Calculated properties

CsCeP2S6 [P21/c] / r2SCAN+rVV10 (remark: One compound that might be among its lowest competing phases, Cs3Ce5P6S24 (structure by analogy, space group Cc, with 76 atoms in its primitive cell), went uncalculated, so the energy above the hull may be too low) / energy above the convex hull: 0.0 meV per atom
rhombohedral Ag2As2Na2Sr [R-3m] / r2SCAN / Sr 4d PDOS at E_F (states/eV/Sr atom): 0.001 / Ag 4d PDOS at E_F (states/eV/Ag atom): 0.003 / As 4s PDOS at E_F (states/eV/As atom): 0.00 / As 4p PDOS at E_F (states/eV/As atom): 0.014
wurtzite AlSb [P63mc] / HSE06 (remark: doubtful: it includes the strain energy of another functional's geometry) / E_form: -0.28 eV atom⁻¹; vs experiment: AlSb (cubic, F-43m): formation enthalpy = -50.2 kJ/mol, or -0.26 eV/atom (298 K)
tetragonal CHf4N [I41md] / r2SCAN (remark: metallic, and in good metals electrons carry most of the heat) / B/G: 1.84 / v_l: 5.09 km s⁻¹ / shear wave velocity: 2.86 km s⁻¹ / mean sound velocity v_m: 3.18 km s⁻¹ / characteristic Debye temperature Θ: 377 K / theoretical minimum κ_L: 0.95 W/(m·K)
rhombohedral CN3S3Y8 [R-3m] / r2SCAN / ⟨V_Bader⟩(Y): 16.1 Å3 / ⟨V_Bader⟩(C): 19.8 Å3 / ⟨V_Bader⟩(N): 17.4 Å3 / ⟨V_Bader⟩(S): 26.0 Å3
CsCuUSe3 [Cmcm], (010) surface, ending in Cs over 2 Se / r2SCAN+rVV10 / surface energy σ: 0.41 J/m²
hexagonal AsCa2Cu2P [P-6m2], uniaxial strain ∥ [1-100]: +1.6% / r2SCAN / lowest zone-center optical phonon frequency (negative if imaginary): 89.38 cm⁻¹
monoclinic In3SbTe3(201) surface [Cm] / r2SCAN+rVV10 / surface energy σ: 0.42 J/m²
cubic Ag3Bi4La3 [I-43d] / r2SCAN shifted to the HSE06 gap with spin–orbit coupling / refractive index n (λ → ∞): 4.93 / ε_inf: 24.3 / refractive index at 589 nm: 4.47 / direct absorption onset at α = 1 μm⁻¹: 0.77 eV / calculated absorption edge offset above E_g: 0.26 eV / direct absorption onset at α = 10 μm⁻¹: 1.08 eV
Ag2CuPTe4 [I-4], interstitial H / r2SCAN+rVV10, against HSE06's band edges / depth ΔE of the deepest defect level from the closer of E_c and E_v: 0.20 eV / donor ionization energy ΔE_D from the conduction band edge: 0.20 eV / energy of the defect's acceptor level (E_VBM = 0): 0.28 eV / formation energy of interstitial H⁺ with the Fermi level at the valence band maximum: 1.36 eV
Fe3C-type Pt3Si(021) surface / r2SCAN / surface energy σ: 1.64 J/m²
cubic PdRhScSn [F-43m] / r2SCAN / K_0: 154 GPa
largely disordered MgZr electrode on a-HfO2, interfacial oxygen 4.5 nm⁻² / r2SCAN with HSE06 band edges (remark: a learned potential made the glass; doubtful) / hole barrier height: 4.50 eV
LaCuO3 (10-14) on a Ta2C (01-11) substrate / r2SCAN+rVV10 / work of separation per unit area: 5.47 J/m² / shortest distance across the interface: 1.87 Å / work function of the film minus that of the substrate: 1.27 eV
monoclinic Al5As2BNP3 [Pm], -1% (100) biaxial strain / HSE06 / calculated E_g^dir: 0.575 eV / E_strain: 2.299 meV per atom / average of the two in-plane principal stresses (tension taken as positive): -2.115 GPa
rhombohedral Ca2Cl6InNa [R3] / PBEsol / E_form: -2.00 eV atom⁻¹